Calculated properties

KAuCl4 (space group P21/c, monoclinic), +2.4% axial strain in the [010] direction by PBEsol (remark: doubtful) → harmonic average of the effective mass of holes over crystal directions 2.632 m_0
Zn$_{5}$Al$_{2}$S$_{8}$ (space group #119) by PBEsol → harmonic average of the effective mass of holes over crystal directions 0.555 m_0, arithmetic mean of the Voigt and Reuss shear moduli 32.19 GPa, E$_{Hill}$ 82.71 GPa, elastic modulus C$_{11}$ 111.5 GPa, elastic modulus C$_{12}$ 27.79 GPa
Y$_{2}$Sc$_{2}$AlN$_{5}$ (space group #71) by r2SCAN → harmonic average of the effective mass of holes over crystal directions 0.397 m_0
Ag2ZnSiO4 (space group Pc), -1.6% biaxial strain in the (001) plane by r2SCAN (remark: doubtful) → harmonic average of the effective mass of holes over crystal directions 2.905 m_0
K$_{2}$Zn$_{2}$PAs (space group #187) by PBEsol → harmonic average of the effective mass of holes over crystal directions 0.128 m_0, arithmetic mean of the Voigt and Reuss shear moduli 26.89 GPa, E$_{Hill}$ 65.37 GPa, elastic modulus C$_{11}$ 115.4 GPa, elastic modulus C$_{12}$ 34.00 GPa
CdSnO$_{3}$ (space group #161) by LDA → harmonic average of the effective mass of holes over crystal directions 2.299 m_0
Ca$_{2}$SrHf$_{2}$O$_{7}$ (space group #139) by HLE16 → harmonic average of the effective mass of holes over crystal directions 1.797 m_0
Sn$_{4}$Zn$_{2}$S$_{3}$Se$_{3}$ (space group #156) by GAM → harmonic average of the effective mass of holes over crystal directions 0.392 m_0
BiNbO4 (space group Cmc21) by PBEsol → harmonic average of the effective mass of holes over crystal directions 1.443 m_0
NaCaSeCl (space group #160) by LDA → harmonic average of the effective mass of holes over crystal directions 0.872 m_0
AgAlSiTe$_{4}$ (space group #82) by LDA (remark: doubtful) → harmonic average of the effective mass of holes over crystal directions 0.288 m_0
BaGa$_{2}$O$_{4}$ (space group #182) by MVS (remark: doubtful) → harmonic average of the effective mass of holes over crystal directions 1.030 m_0